Computed values

Compound, Space group, Case, Theory, Result
Cd2TeSe, I-42d, "(102) surface, ending in Cd over Cd2Te2Se2", r2SCAN+rVV10, direction-averaged surface stress (tensile positive) 0.3 N/m
Rh2Cm2O7, No. 227, -, r2SCAN, bare conduction-electron plasma energy E_p 1.53 eV; absorptance averaged over the solar spectrum in the opaque limit 73 %; daylight transmittance of a 10 nm film 80 %; mean imaginary dielectric constant ε₂ due to interband transitions at wavelengths of 800 to 2500 nm 7.7